Calculated properties

## ScNbCo4 (F-43m), neutral Nb-on-Sc antisite defect, 24-atom simulation cell, with respect to the elemental phases
HSE06 results
remark: doubtful: it includes the strain energy of another functional's geometry
energy of formation: -9.40 eV

## Hf3AlN (Cmcm), neutral Al vacancy, Al-rich
r2SCAN results
energy of formation: 3.05 eV

## Sb2SeTe2 (P-1), neutral vacant Sb site (next to 1 Se and 5 Te), 30-atom simulation cell, with respect to the elemental phases
PET-OMat-S+D3(BJ) (machine-learned potential) results
energy of formation: 1.33 eV

## Ti5Zn2Ga5 (C2/m), neutral vacant Zn site, 36-atom simulation cell, with respect to the elemental phases
optPBE-vdW results
remark: doubtful: it includes the strain energy of another functional's geometry
energy of formation: 0.90 eV

## RbKCd2As2 (P4mm), neutral Rb-on-K antisite defect, 24-atom simulation cell, with respect to the elemental phases
r2SCAN results
energy of formation: 0.04 eV

## FeCo2Pt (P4/mmm), neutral vacant Fe site, 32-atom simulation cell, with respect to the elemental phases
BEEF-vdW results
remark: doubtful: it includes the strain energy of another functional's geometry
energy of formation: 1.85 eV

## K2NaTlI4 (P2/m), neutral O in an interstitial position, 32-atom simulation cell, with respect to the elemental phases
MACE-MPA-0 (machine-learned potential) results
energy of formation: 0.01 eV

## Hf4NbCN4 (R3m), neutral Hf vacancy (site 2 of 4), 30-atom cell, from the pure elements
MACE-MPA-0 (machine-learned potential) results
energy of formation: 3.87 eV

## Sc5AsS4 (Immm), neutral vacant S site, Wyckoff 4j, x = 0.5, y = 0, z = 0.3, sulfur-rich growth
r2SCAN results
energy of formation: 4.33 eV

## Mg2MnIr5B2 (P4/mbm), neutral Mn-on-Mg antisite defect, 40-atom simulation cell, with respect to the elemental phases
PBEsol results
remark: not the ground state
energy of formation: 1.14 eV

## Zr3TaS8 (R-3m), neutral S interstitial, 24-atom cell, from the pure elements
PET-OMAD-S (machine-learned potential) results
remark: doubtful: it includes the strain energy of another functional's geometry
energy of formation: 0.75 eV

## SrPt4ZnSb (P-1), neutral Pt vacancy (4-fold site), 42-atom cell, from the pure elements
r2SCAN results
energy of formation: 0.49 eV